Calculated properties

RbGeSbSe3 (space group P21/m, no. 11) was studied in r2SCAN+rVV10, where its unit-cell volume (12 atoms) equals 363.4 Å³.
Pd4Au5 (space group C2/m, no. 12) was studied in SCAN, where its cell volume equals 287.9 Å³ and its number of formula units Z equals 2.
TaIr7 (space group P-6m2, no. 187) was studied in r2SCAN, where its cell volume equals 116.4 Å³ and its number of formula units Z equals 1.
Within r2SCAN, PbBe3O4 (space group P-62c, no. 190) is found to have a cell volume V of 165.6 Å³, a number of atoms in the cell of 16 and a volume per atom of 10.35 Å³.
SiGe (space group P63/mmc, no. 194) was studied in r2SCAN, where its cell volume equals 71.44 Å³, its number of formula units Z equals 2 and its volume per atom equals 17.86 Å³.
Within PBEsol, TaAl (space group P4/mmm, no. 123) is found to have a unit cell volume (Z = 1) of 32.86 Å³ and a volume per atom of 16.43 Å³.
ZrCoP (space group F-43m) was studied in PBE, where its conventional cell volume (12 atoms) equals 185.1 Å³ and its volume per atom equals 15.43 Å³.
Within PBEsol, Sc3InAlN5 (space group I4mm, no. 107) is found to have a conventional cell volume (20 atoms) of 219.7 Å³.